Computed values

Formula  Symmetry  Case  Functional  Remark  Result
Zr₂Pd₂Ga₃  C2/m  -  DFT-r2SCAN  -  free-carrier plasma energy without interband screening 3.38 eV; lowest unscreened intraband plasma energy over electric-field directions 2.70 eV; lowest plasmon energy ħω_pl 14.82 eV; −ε_1/ε_2 at 633 nm 0.00; solar absorptivity of the opaque material 43 %; VLT (10 nm film) 20 %
Ba₆P₂I₃Cl  C2/m  -  r2SCAN+rVV10  -  resistivity–mean free path product along the worst axis 39.8 ×10⁻¹⁶ Ω m²
MgGaF₅  C222₁  oxygen replacing fluorine (OF), Wyckoff 4a (0.66, 0, 0), at the chemical potential limit that most favors the defect  r2SCAN with HSE06 band edges  -  formation energy E_f of the defect with charge +1 for a Fermi level at the top of the valence band 0.01 eV; formation energy E_f of the defect with charge 0 for a Fermi level at the top of the valence band 1.81 eV; formation energy E_f of the defect with charge -1 for a Fermi level at the top of the valence band 6.22 eV
In3Al2As5  C2/m  -  PET-OMat-S (machine-learned potential)  -  atomic volume 21.7 Å3/atom
A15 Nb3Ge  Pm-3n  +3% uniaxial strain along [001]  DFT-r2SCAN  -  D(E) averaged from about 0.2 eV below to about 0.2 eV above E_F 1.050 states/eV per atom; uniaxial normal stress (compression negative) 5.032 GPa
NdTm₃S₆  P2₁/m  -  DFT-HSE06  4f levels left out  calculated minimum direct band gap 1.79 eV; calculated band gap in the presence of spin-orbit coupling 1.77 eV
Rb₄Au₂BiP  Amm2  -  DFT-HSE06  -  calculated minimum direct band gap 1.62 eV; calculated band gap in the presence of spin-orbit coupling 1.46 eV; calculated direct gap E_g,dir with spin-orbit coupling included 1.46 eV
MnFe₃O₂(PO₄)₂  C2  transition: Néel  HSE06 fit to orders  -  Curie-Weiss temperature from HSE06 energy mapping 36 K
CsIn(HPO₄)₂  P1̄  -  DFT-HSE06  -  calculated minimum direct band gap 6.10 eV; calculated band gap in the presence of spin-orbit coupling 6.09 eV
CdBe₄Te₅  I4̄m2  absolute temperature 300 K  r2SCAN+rVV10  -  lattice thermal conductivity κ_L 11 W m⁻¹ K⁻¹; lattice thermal conductivity κ_l in the absence of isotopic disorder 12 W m⁻¹ K⁻¹; lattice thermal conductivity κ_L for 100 nm grains 5.9 W m⁻¹ K⁻¹; lattice thermal diffusivity (D_lat) 7.5 mm²/s; constant-volume volumetric heat capacity ρc_v 1.46 MJ/(m³ K); anharmonic phonon line width in % of frequency (heat-capacity-weighted average) 0.65
ScZrTi  P6̄m2  -  DFT-r2SCAN  -  ω_p 3.32 eV; √⟨v_F²⟩ 3.09 ×10⁵ m/s; figure of merit ρ_0λ 14.8 ×10⁻¹⁶ Ω m²; minimum plasma frequency 2.92 eV; maximum plasma frequency 4.01 eV; ρ × λ (best axis) 10.6 ×10⁻¹⁶ Ω m²
NiPo  P63/mmc  neutral Po interstitial, 32-atom cell  DFT-r2SCAN  -  D(E) averaged from about 0.4 eV below to about 0.4 eV above E_F 0.642 states/eV per atom
CaGa₂Te₄  Cccm  -  r2SCAN+rVV10  -  ρ 5.26 g/cc; formation energy with respect to competing phases 22 meV/atom; cohesive energy (E_coh) 3.42 eV/atom
forsterite (Mg₂SiO₄)  -  hole trapped by its own lattice distortion  DFT-r2SCAN  -  energy gain upon self-trapping 0.74 eV; energy level above the valence band maximum 2.14 eV; structural distortion energy ΔE_dist 1.40 eV
Mg₃RhAl₃Si₂  P6̄2m  -  DFT-r2SCAN  -  mean imaginary dielectric constant ε₂ due to interband transitions at wavelengths of 800 to 2500 nm 18
amorphous In14Ga8Te73Se5  -  -  r2SCAN+rVV10  a learned potential made the glass; its conductivities tend to be high  Cahill-Pohl minimum thermal conductivity at 300 K 0.25 W m⁻¹ K⁻¹; Cahill–Pohl κ_min(T → ∞) 0.26 W m⁻¹ K⁻¹; longitudinal wave velocity 2.36 km s⁻¹; S-wave velocity 1.29 km s⁻¹
NaSr₂IO₆  P2₁/c  p-type transport  HSE06 with spin–orbit coupling  The holes are so heavy that they may hop rather than move in bands, which the calculation assumes  thermopower S with 1e+18 carriers/cm³ at 300 K 770 μV K⁻¹; thermopower S with 1e+19 carriers/cm³ at 300 K 571 μV K⁻¹; thermopower S with 1e+20 carriers/cm³ at 300 K 374 μV K⁻¹; thermopower S with 1e+21 carriers/cm³ at 300 K 182 μV K⁻¹
LiTa₂H₆  C2/m  -  DFT-r2SCAN  -  ω_p 4.51 eV; √⟨v_F²⟩ 4.70 ×10⁵ m/s; figure of merit ρ_0λ 12.5 ×10⁻¹⁶ Ω m²; minimum plasma frequency 0.58 eV; maximum plasma frequency 5.64 eV; ρ × λ (best axis) 8.19 ×10⁻¹⁶ Ω m²
Zn₂SiS₄  I4̄2m  -  ensemble Monte Carlo (on r2SCAN's valleys corrected by HSE06)  -  electron drift velocity reduction from E_peak to 2E_peak 30 %; electron peak velocity v_peak 1.42 10⁷ cm/s; field E at which electron v_d reaches 90% of v_max 81 kV/cm; electron mobility parallel to the electric field (Monte Carlo) 230 cm²/Vs; field E_peak of maximum electron drift velocity 110 kV/cm; mean electron energy ⟨E⟩ (F = 100 kV/cm) 0.152 eV
olivine-type Mg₂SiS₄  -  -  DFT-HSE06  -  formation enthalpy -1.26 eV/atom
Tl₂SnCd₂Te₄  C2/m  fixed Tl₂SnZn₂Te₄ cell  DFT-r2SCAN  -  average nearest-neighbour interatomic distance 2.998 Å; mean Cd-site bond distance (CN = 4) 2.859 Å
SrRh2Ga2  Fddd  -  DFT-r2SCAN  -  ε″ (interband, 3 eV) 9.5; ε″ (interband, 5 eV) 4.1
SrIr₃Ga₂  P6/mmm  -  DFT-HSE06  doubtful  D(E) averaged from about 0.2 eV below to about 0.2 eV above E_F 0.324 states/eV per atom
RhZnSn  P4/nmm  -  DFT-r2SCAN  -  elastic stiffness C11 156 GPa; elastic stiffness C12 145 GPa; elastic stiffness C13 107 GPa; elastic stiffness C33 190 GPa; elastic stiffness C44 58.4 GPa; elastic stiffness C66 103 GPa